First-principles data

r2SCAN with HSE06 band edges predicts that the oxygen self-interstitial in samarium iodate (Sm(IO₃)₃) [P2₁/c, #14] (in equilibrium with the phases into which the crystal would decompose) (remark: further charges may be stable) has a defect formation energy ΔHD,q (q = 0, EF = EV) of 1.68 eV, a defect formation energy ΔHD,q (q = -1, EF = EV) of 4.36 eV and a defect formation energy ΔHD,q (q = -2, EF = EV) of 6.97 eV. r2SCAN with HSE06 band edges predicts that chlorine incorporated on the oxygen sublattice in bismuth titanate (Bi₄Ti₃O₁₂) [Pc, #7] (site 2a at 0.22 0.3 0.19, in the growth that favours it most) (remark: further charges may be stable) has a defect formation energy ΔHD,q (q = +1, EF = EV) of -0.83 eV and a defect formation energy ΔHD,q (q = 0, EF = EV) of 2.43 eV. r2SCAN with HSE06 band edges gives magnesium incorporated on the indium sublattice in InZnPS [R3m, #160] (in the growth that favours it most) a defect formation energy ΔHD,q (q = 0, EF = EV) of 1.64 eV and a defect formation energy ΔHD,q (q = -1, EF = EV) of 1.69 eV. r2SCAN+rVV10 with HSE06 band edges predicts that chlorine incorporated on the sulfur sublattice in B1 strontium sulfide (in the growth that favours it most) has a defect formation energy ΔHD,q (q = +1, EF = EV) of -3.18 eV and a defect formation energy ΔHD,q (q = 0, EF = EV) of 0.22 eV. r2SCAN+rVV10 with HSE06 band edges gives La on Hg's site in Ag2HgSnSe4 [Pmn21] (in the growth that favours it most) a defect formation energy ΔHD,q (q = +1, EF = EV) of 0.72 eV and a defect formation energy ΔHD,q (q = 0, EF = EV) of 1.14 eV. r2SCAN+rVV10 with HSE06 band edges predicts that aluminum incorporated on the zinc sublattice in magnesium mercury zinc selenide (MgHgZn₂Se₄) [I4̄2m, #121] (in the growth that favours it most) has a defect formation energy ΔHD,q (q = +1, EF = EV) of -1.04 eV, a defect formation energy ΔHD,q (q = 0, EF = EV) of 0.92 eV and a defect formation energy ΔHD,q (q = -1, EF = EV) of 3.62 eV. r2SCAN+rVV10 with HSE06 band edges gives germanium on the magnesium site in MgGeTe₂ [R3̄m, #166] (in the growth that favours it most) (remark: further charges may be stable; Its formation energy is below zero at every Fermi level, so either the crystal takes up this defect in bulk, or a competing phase that would limit it isn't listed) a defect formation energy ΔHD,q (q = 0, EF = EV) of -0.34 eV. r2SCAN with HSE06 band edges gives cadmium incorporated on the silver sublattice in silver gold oxide (AgAuO₂) [P2₁/c, #14] (in equilibrium with the phases into which the crystal would decompose) (remark: further charges may be stable) a defect formation energy ΔHD,q (q = 0, EF = EV) of 1.91 eV. r2SCAN with HSE06 band edges gives Mg on Lu's site in LuNbO4 [P2/c] (in the growth that favours it most) (remark: further charges may be stable) a defect formation energy ΔHD,q (q = +2, EF = EV) of 1.09 eV, a defect formation energy ΔHD,q (q = +1, EF = EV) of 2.25 eV, a defect formation energy ΔHD,q (q = 0, EF = EV) of 2.42 eV and a defect formation energy ΔHD,q (q = -1, EF = EV) of 3.17 eV. r2SCAN with HSE06 band edges predicts that chromium incorporated on the copper sublattice in Ga₃Cu₃SiSe₈ [P4̄, #81] (site 1a at 0 0 0, in the growth that favours it most) has a defect formation energy ΔHD,q (q = +2, EF = EV) of 0.69 eV, a defect formation energy ΔHD,q (q = +1, EF = EV) of 0.34 eV and a defect formation energy ΔHD,q (q = 0, EF = EV) of 1.27 eV. r2SCAN with HSE06 band edges predicts that magnesium incorporated on the aluminum sublattice in corundum (alumina) (in the growth that favours it most) (remark: further charges may be stable) has a defect formation energy ΔHD,q (q = +1, EF = EV) of 2.58 eV, a defect formation energy ΔHD,q (q = 0, EF = EV) of 2.05 eV and a defect formation energy ΔHD,q (q = -1, EF = EV) of 3.65 eV. r2SCAN with HSE06 band edges predicts that an oxygen vacancy defect in YNa₂KSi₆O₁₅ [Imma, #74] (site 8h at 0 0.12 0.41, in the growth that favours it most) (remark: further charges may be stable) has a defect formation energy ΔHD,q (q = +2, EF = EV) of -5.52 eV and a defect formation energy ΔHD,q (q = 0, EF = EV) of 1.30 eV. r2SCAN with HSE06 band edges gives nickel incorporated on the copper sublattice in AlCuTeS [Cc, #9] (in the growth that favours it most) a defect formation energy ΔHD,q (q = +1, EF = EV) of 0.06 eV, a defect formation energy ΔHD,q (q = 0, EF = EV) of 0.69 eV and a defect formation energy ΔHD,q (q = -1, EF = EV) of 2.41 eV. r2SCAN with HSE06 band edges gives lithium incorporated on the zinc sublattice in magnesium zinc sulfide (MgZnS₂) [Pmc2₁, #26] (in the growth that favours it most) a defect formation energy ΔHD,q (q = +1, EF = EV) of 1.15 eV, a defect formation energy ΔHD,q (q = 0, EF = EV) of 1.19 eV and a defect formation energy ΔHD,q (q = -1, EF = EV) of 1.97 eV. r2SCAN with HSE06 band edges gives N on Ge's site in Al2GeSe [I-42d] (in the growth that favours it most) a defect formation energy ΔHD,q (q = +1, EF = EV) of 1.51 eV, a defect formation energy ΔHD,q (q = 0, EF = EV) of 2.97 eV and a defect formation energy ΔHD,q (q = -1, EF = EV) of 3.91 eV. r2SCAN with HSE06 band edges gives Ca vacancy in K2NiF4-type Ca2SiO4 [I4/mmm] (in the growth that favours it most) a defect formation energy ΔHD,q (q = +2, EF = EV) of 3.34 eV, a defect formation energy ΔHD,q (q = +1, EF = EV) of 3.42 eV, a defect formation energy ΔHD,q (q = -1, EF = EV) of 4.55 eV and a defect formation energy ΔHD,q (q = -2, EF = EV) of 5.92 eV. r2SCAN with HSE06 band edges predicts that Al on Zn's site in Ba2ZnMoO6 [Fm-3m] (in the growth that favours it most) (remark: further charges may be stable) has a defect formation energy ΔHD,q (q = +1, EF = EV) of -2.67 eV. r2SCAN with HSE06 band edges gives titanium incorporated on the tantalum sublattice in silver tantalum sulfide (AgTaS₃) [Cmcm, #63] (in the growth that favours it most) a defect formation energy ΔHD,q (q = 0, EF = EV) of 0.88 eV and a defect formation energy ΔHD,q (q = -1, EF = EV) of 0.90 eV. r2SCAN with HSE06 band edges gives carbon incorporated on the nitrogen sublattice in BaSi₂O₂N₂ [Pbcn, #60] (in the growth that favours it most) a defect formation energy ΔHD,q (q = +1, EF = EV) of 1.41 eV, a defect formation energy ΔHD,q (q = 0, EF = EV) of 2.15 eV and a defect formation energy ΔHD,q (q = -1, EF = EV) of 4.42 eV. r2SCAN+rVV10 with HSE06 band edges predicts that oxygen incorporated on the sulfur sublattice in orpiment (arsenic trisulfide) (site 4e at 0.39 0.62 0.9, in the growth that favours it most) (remark: further charges may be stable) has a defect formation energy ΔHD,q (q = +2, EF = EV) of 1.04 eV and a defect formation energy ΔHD,q (q = 0, EF = EV) of 0.23 eV. r2SCAN with HSE06 band edges predicts that sulfur incorporated on the arsenic sublattice in Rh₂Ti₂SbAs [Pm, #6] (site 1b at 0.12 0.5 0.87, in the growth that favours it most) has a defect formation energy ΔHD,q (q = +1, EF = EV) of 0.76 eV and a defect formation energy ΔHD,q (q = 0, EF = EV) of 2.24 eV. r2SCAN with HSE06 band edges predicts that lanthanum on the palladium site in lanthanum zinc palladium oxide (La₂ZnPdO₆) [P2₁/c, #14] (in equilibrium with the phases into which the crystal would decompose) has a defect formation energy ΔHD,q (q = +1, EF = EV) of 4.03 eV, a defect formation energy ΔHD,q (q = 0, EF = EV) of 4.25 eV and a defect formation energy ΔHD,q (q = -1, EF = EV) of 4.88 eV. r2SCAN with HSE06 band edges gives an oxygen vacancy defect in Zn₂YLaAs₂O₂ [P4mm, #99] (in the growth that favours it most) (remark: further charges may be stable) a defect formation energy ΔHD,q (q = +2, EF = EV) of 0.33 eV, a defect formation energy ΔHD,q (q = +1, EF = EV) of 0.79 eV and a defect formation energy ΔHD,q (q = 0, EF = EV) of 2.09 eV. r2SCAN with HSE06 band edges predicts that lanthanum incorporated on the strontium sublattice in strontium orthogermanate (Sr₂GeO₄) [Fddd, #70] (in the growth that favours it most) has a defect formation energy ΔHD,q (q = +1, EF = EV) of -3.10 eV and a defect formation energy ΔHD,q (q = -1, EF = EV) of 6.28 eV. r2SCAN with HSE06 band edges gives Al vacancy in CuPt-ordered GaAlAs2 [R3m] (in the growth that favours it most) (remark: further charges may be stable) a defect formation energy ΔHD,q (q = +1, EF = EV) of 2.67 eV, a defect formation energy ΔHD,q (q = 0, EF = EV) of 3.67 eV, a defect formation energy ΔHD,q (q = -1, EF = EV) of 3.72 eV, a defect formation energy ΔHD,q (q = -2, EF = EV) of 4.58 eV and a defect formation energy ΔHD,q (q = -3, EF = EV) of 5.53 eV. r2SCAN with HSE06 band edges predicts that interstitial O in In2Ge2O7 [Fd-3m] (in the growth that favours it most) (remark: further charges may be stable) has a defect formation energy ΔHD,q (q = 0, EF = EV) of 3.29 eV, a defect formation energy ΔHD,q (q = -1, EF = EV) of 7.20 eV and a defect formation energy ΔHD,q (q = -2, EF = EV) of 9.99 eV. r2SCAN+rVV10 with HSE06 band edges predicts that lithium incorporated on the magnesium sublattice in strontium magnesium antimonide (Sr₂MgSb₂) [Cmc2₁, #36] (in the growth that favours it most) has a defect formation energy ΔHD,q (q = 0, EF = EV) of 0.86 eV and a defect formation energy ΔHD,q (q = -1, EF = EV) of 0.91 eV. r2SCAN with HSE06 band edges predicts that scandium on the antimony site in double perovskite ScBa₂SbO₆ (in the growth that favours it most) has a defect formation energy ΔHD,q (q = -1, EF = EV) of 2.76 eV and a defect formation energy ΔHD,q (q = -2, EF = EV) of 3.85 eV. r2SCAN with HSE06 band edges gives the oxygen self-interstitial in potassium beryllium phosphate (KBePO₄) [Pna2₁, #33] (in the growth that favours it most) a defect formation energy ΔHD,q (q = +1, EF = EV) of 2.09 eV, a defect formation energy ΔHD,q (q = 0, EF = EV) of 3.44 eV, a defect formation energy ΔHD,q (q = -1, EF = EV) of 6.81 eV and a defect formation energy ΔHD,q (q = -2, EF = EV) of 11.24 eV. r2SCAN with HSE06 band edges gives arsenic on the zirconium site in SrZr₄As₆O₂₄ [R3̄, #148] (site 6c at 0 0 0.36, in the growth that favours it most) (remark: further charges may be stable) a defect formation energy ΔHD,q (q = +1, EF = EV) of -1.43 eV and a defect formation energy ΔHD,q (q = -1, EF = EV) of 4.81 eV. r2SCAN with HSE06 band edges predicts that interstitial Y in YAlO3 [Pnma] (in the growth that favours it most) has a defect formation energy ΔHD,q (q = -3, EF = EV) of 33.70 eV. r2SCAN with HSE06 band edges gives antimony on the aluminum site in Al₂SrSb₂O₇ [R32, #155] (in the growth that favours it most) (remark: further charges may be stable) a defect formation energy ΔHD,q (q = +2, EF = EV) of -1.24 eV, a defect formation energy ΔHD,q (q = +1, EF = EV) of -0.24 eV and a defect formation energy ΔHD,q (q = 0, EF = EV) of 1.20 eV.